DFT results

Task: estimate the r2SCAN result for ZnBa2H6 [Fm-3m].
Answer: magnetic moment 0.00 μB/formula unit